First-principles data

MnSbSe<sub>4</sub> in P2/m by r2SCAN+rVV10 → E_above_hull 37 meV per atom, cohesive energy (E<sub>coh</sub>) 3.27 eV atom⁻¹, DOS(E<sub>F</sub>) 0.36 per eV per atom, unenhanced Sommerfeld coefficient γ 5.04 mJ/(mol K²), theoretical density 5.75 g/cm³, energy of formation including the spin-orbit interaction -0.423 eV atom⁻¹
Ca2Pt4InGe3 in P-4m2 by r²SCAN → E_above_hull 29 meV per atom, cohesive energy (E<sub>coh</sub>) 4.91 eV atom⁻¹, DOS(E<sub>F</sub>) 0.44 per eV per atom, unenhanced Sommerfeld coefficient γ 10.3 mJ/(mol K²), theoretical density 10.18 g/cm³, energy of formation including the spin-orbit interaction -0.798 eV atom⁻¹
EuSn<sub>2</sub>O<sub>2</sub>(OH)<sub>2</sub> in P2<sub>1</sub> by r2SCAN+rVV10 → E_above_hull 54 meV per atom, cohesive energy (E<sub>coh</sub>) 4.57 eV atom⁻¹, DOS(E<sub>F</sub>) 0.42 per eV per atom, unenhanced Sommerfeld coefficient γ 8.82 mJ/(mol K²), theoretical density 5.73 g/cm³, energy of formation including the spin-orbit interaction -1.742 eV atom⁻¹
SrMg<sub>2</sub>Al<sub>9</sub> in R-3m by r²SCAN → E_above_hull 54 meV per atom, cohesive energy (E<sub>coh</sub>) 3.19 eV atom⁻¹, DOS(E<sub>F</sub>) 0.44 per eV per atom, unenhanced Sommerfeld coefficient γ 12.5 mJ/(mol K²), theoretical density 2.69 g/cm³
Y<sub>8</sub>Ge<sub>5</sub>Te in I-4 by r²SCAN → E_above_hull 49 meV per atom, cohesive energy (E<sub>coh</sub>) 4.95 eV atom⁻¹, DOS(E<sub>F</sub>) 0.55 per eV per atom, unenhanced Sommerfeld coefficient γ 18.2 mJ/(mol K²), theoretical density 5.66 g/cm³, energy of formation including the spin-orbit interaction -1.046 eV atom⁻¹
Ti<sub>6</sub>FeSi<sub>2</sub> in P-62m by r²SCAN → E_above_hull 51 meV per atom, cohesive energy (E<sub>coh</sub>) 5.15 eV atom⁻¹, DOS(E<sub>F</sub>) 0.79 per eV per atom, unenhanced Sommerfeld coefficient γ 16.83 mJ/(mol K²), theoretical density 4.86 g/cm³
K2SrAcO4 in P2/m by r²SCAN → E_above_hull 70 meV per atom, cohesive energy (E<sub>coh</sub>) 4.65 eV atom⁻¹, DOS(E<sub>F</sub>) 0.47 per eV per atom, unenhanced Sommerfeld coefficient γ 8.80 mJ/(mol K²), theoretical density 4.94 g/cm³, energy of formation including the spin-orbit interaction -2.373 eV atom⁻¹
Pd7Pt2 in P-31m by r²SCAN → E_above_hull 7 meV per atom, cohesive energy (E<sub>coh</sub>) 4.47 eV atom⁻¹, DOS(E<sub>F</sub>) 1.48 per eV per atom, unenhanced Sommerfeld coefficient γ 31.41 mJ/(mol K²), theoretical density 13.93 g/cm³, energy of formation including the spin-orbit interaction -0.021 eV atom⁻¹
Y<sub>2</sub>MgPd<sub>3</sub>Ge<sub>4</sub> in P-4m2 by r²SCAN → E_above_hull 40 meV per atom, cohesive energy (E<sub>coh</sub>) 4.54 eV atom⁻¹, DOS(E<sub>F</sub>) 0.32 per eV per atom, unenhanced Sommerfeld coefficient γ 7.6 mJ/(mol K²), theoretical density 7.21 g/cm³
PdInSb in P4<sub>2</sub>/mmc by r²SCAN → E_above_hull 41 meV per atom, cohesive energy (E<sub>coh</sub>) 3.41 eV atom⁻¹, DOS(E<sub>F</sub>) 0.32 per eV per atom, unenhanced Sommerfeld coefficient γ 2.28 mJ/(mol K²), theoretical density 8.35 g/cm³, energy of formation including the spin-orbit interaction -0.390 eV atom⁻¹
MnPt<sub>12</sub>Zn<sub>3</sub> in P4/mmm by r²SCAN → E_above_hull 0.0 meV per atom, cohesive energy (E<sub>coh</sub>) 5.14 eV atom⁻¹, DOS(E<sub>F</sub>) 0.77 per eV per atom, unenhanced Sommerfeld coefficient γ 29.1 mJ/(mol K²), theoretical density 18.17 g/cm³, energy of formation including the spin-orbit interaction -0.382 eV atom⁻¹
Heusler Cu<sub>2</sub>HfAl by r²SCAN → E_above_hull 14 meV per atom, cohesive energy (E<sub>coh</sub>) 4.79 eV atom⁻¹, DOS(E<sub>F</sub>) 0.28 per eV per atom, unenhanced Sommerfeld coefficient γ 2.68 mJ/(mol K²), theoretical density 9.45 g/cm³, energy of formation including the spin-orbit interaction -0.357 eV atom⁻¹
Ag<sub>2</sub>FeO<sub>4</sub> in Fddd by r2SCAN+U → E_above_hull 156 meV per atom, DOS(E<sub>F</sub>) 0.21 per eV per atom, unenhanced Sommerfeld coefficient γ 3.43 mJ/(mol K²), theoretical density 6.02 g/cm³
MgPdSn<sub>3</sub> in C2/m by r²SCAN → E_above_hull 130 meV per atom, cohesive energy (E<sub>coh</sub>) 3.32 eV atom⁻¹, DOS(E<sub>F</sub>) 0.32 per eV per atom, unenhanced Sommerfeld coefficient γ 3.75 mJ/(mol K²), theoretical density 6.82 g/cm³, energy of formation including the spin-orbit interaction -0.197 eV atom⁻¹
SrPdCu in P-6m2 by r²SCAN → E_above_hull 44 meV per atom, cohesive energy (E<sub>coh</sub>) 3.62 eV atom⁻¹, DOS(E<sub>F</sub>) 0.33 per eV per atom, unenhanced Sommerfeld coefficient γ 2.34 mJ/(mol K²), theoretical density 6.30 g/cm³
Rh2CuSb in Fm-3m by r²SCAN → E_above_hull 22 meV per atom, cohesive energy (E<sub>coh</sub>) 4.62 eV atom⁻¹, DOS(E<sub>F</sub>) 0.67 per eV per atom, unenhanced Sommerfeld coefficient γ 6.28 mJ/(mol K²), theoretical density 11.1 g/cm³, energy of formation including the spin-orbit interaction -0.288 eV atom⁻¹
VCr<sub>2</sub>B<sub>4</sub> in Immm by r²SCAN → E_above_hull 4 meV per atom, cohesive energy (E<sub>coh</sub>) 5.78 eV atom⁻¹, DOS(E<sub>F</sub>) 0.60 per eV per atom, unenhanced Sommerfeld coefficient γ 9.87 mJ/(mol K²), theoretical density 5.76 g/cm³
VMn<sub>2</sub>Ir in Fm-3m by r²SCAN → E_above_hull 0.0 meV per atom, cohesive energy (E<sub>coh</sub>) 5.00 eV atom⁻¹, DOS(E<sub>F</sub>) 0.52 per eV per atom, unenhanced Sommerfeld coefficient γ 4.88 mJ/(mol K²), theoretical density 10.65 g/cm³, energy of formation including the spin-orbit interaction -0.435 eV atom⁻¹
Sc<sub>3</sub>MgAg<sub>4</sub> in P4/mmm by r²SCAN → E_above_hull 12 meV per atom, cohesive energy (E<sub>coh</sub>) 3.41 eV atom⁻¹, DOS(E<sub>F</sub>) 0.66 per eV per atom, unenhanced Sommerfeld coefficient γ 12.40 mJ/(mol K²), theoretical density 6.28 g/cm³
Sc5Pt2 in Ibam by r²SCAN → E_above_hull 25 meV per atom, cohesive energy (E<sub>coh</sub>) 5.37 eV atom⁻¹, DOS(E<sub>F</sub>) 0.93 per eV per atom, unenhanced Sommerfeld coefficient γ 15.40 mJ/(mol K²), theoretical density 7.12 g/cm³, energy of formation including the spin-orbit interaction -0.876 eV atom⁻¹
Li<sub>6</sub>AuSn in R-3m by r²SCAN → E_above_hull 12 meV per atom, cohesive energy (E<sub>coh</sub>) 2.43 eV atom⁻¹, DOS(E<sub>F</sub>) 0.25 per eV per atom, unenhanced Sommerfeld coefficient γ 4.72 mJ/(mol K²), theoretical density 4.46 g/cm³, energy of formation including the spin-orbit interaction -0.410 eV atom⁻¹
Ti<sub>6</sub>FeIn<sub>2</sub> in Amm2 by r²SCAN → E_above_hull 65 meV per atom, cohesive energy (E<sub>coh</sub>) 4.32 eV atom⁻¹, DOS(E<sub>F</sub>) 0.77 per eV per atom, unenhanced Sommerfeld coefficient γ 16.38 mJ/(mol K²), theoretical density 5.98 g/cm³
CuRhBr<sub>6</sub> in C2/m by r2SCAN+rVV10 → E_above_hull 73 meV per atom, cohesive energy (E<sub>coh</sub>) 2.72 eV atom⁻¹, DOS(E<sub>F</sub>) 0.60 per eV per atom, unenhanced Sommerfeld coefficient γ 11.28 mJ/(mol K²), theoretical density 5.21 g/cm³
BaAg<sub>2</sub>F<sub>5</sub> in C2/m by r2SCAN+rVV10 → E_above_hull 40 meV per atom, cohesive energy (E<sub>coh</sub>) 3.97 eV atom⁻¹, DOS(E<sub>F</sub>) 0.21 per eV per atom, unenhanced Sommerfeld coefficient γ 3.84 mJ/(mol K²), theoretical density 6.29 g/cm³